| formula | space group | method | largest acousto-optic figure of merit for longitudinal sound [10⁻¹⁵ s³/kg] | largest Brillouin figure n⁷p²/ρv [10⁻⁹ m² s/kg] | change of the mean refractive index with pressure [10⁻³ per GPa] | largest stress-optic coefficient [per TPa] |
|---|---|---|---|---|---|---|
| calcite-type InBO3 | No. 167 | r²SCAN | 1.01 | 28.1 | -1.55 | 4.49 |
| Ag2SiS3 | No. 9 | r2SCAN+rVV10 | 89.85 | 1509.1 | 33.19 | 25 |
| GaCdCuS3 | No. 8 | r2SCAN+rVV10 | 30.37 | 199.4 | -9.58 | 35 |
| Nd(HCO2)(SO4)·H2O | No. 76 | r2SCAN+rVV10 | 7.18 | 202.4 | 10.28 | 10.5 |